HSE12s predicts that Pd5Pt in P-62m has a cell volume V (Z = 1) of 89.68 Å³.
r2SCAN gives CsF5Ti in P4/m a cell volume V of 135.1 Å³ and a number of atoms in the cell of 7.
r2SCAN predicts that Ca4AuTe3 in Pm-3m has a cell volume V of 251.5 Å³ and a number of formula units Z of 1.
r2SCAN gives Al5Co2 in P6_3/mmc a cell volume V of 376.3 Å³ and a number of formula units Z of 4.